Computed values

We ran r²SCAN on Hf4 Mg1 Ni6 Ti1 in No. 44 and found that its cell volume is 363.6 Å³, its number of atoms in the cell is 24 and its volume per atom is 15.15 Å³. When Ti2Ga in P63/mmc is calculated with PET-OMat-S (machine-learned potential), the volume of the conventional unit cell (6 atoms) is 97.20 Å³ and the volume per atom is 16.20 Å³. We ran r²SCAN on Br1 Mg1 N1 Zn1 in No. 24 and found that its volume of the conventional unit cell is 300.3 Å³ and its number of formula units Z is 4. When H7 Mg1 V2 in No. 107 is calculated with r²SCAN, the unit cell volume (Z = 2) is 129.8 Å³. When Cu2 H4 K1 Rb1 in No. 216 is calculated with r²SCAN-L, the volume of the conventional unit cell (32 atoms) is 452.4 Å³. We ran PET-OMAD-S+D3(BJ) (machine-learned potential) on cinnabar (HgS) in P3221 and found that its cell volume is 129.1 Å³, its number of atoms in the cell is 6 and its volume per atom is 21.51 Å³. When half-Heusler ScPtSb in F-43m is calculated with PET-OMAD-S (machine-learned potential), the volume of the conventional unit cell (12 atoms) is 251.4 Å³. We ran PBE+U on Cl1 Cu1 F1 in No. 216 and found that its volume of the conventional unit cell is 179.3 Å³, its number of formula units Z is 4 and its volume per atom is 14.94 Å³. When CdAl4Sb4S in I-4 is calculated with HSE06, the volume of the unit cell is 561.2 Å³ and the number of formula units Z is 2. When Mn2 Tl1 V1 in No. 225 is calculated with BLYP (remark: doubtful), the volume of the unit cell (16 atoms) is 269.1 Å³. We ran GGA-PBEsol on Ge1 S8 Sb4 Sn1 in No. 8 and found that its cell volume is 678.4 Å³ and its number of atoms in the cell is 28. We ran r²SCAN+U on Cu2 Mo1 O5 in No. 88 and found that its cell volume is 375.0 Å³ and its number of formula units Z is 4.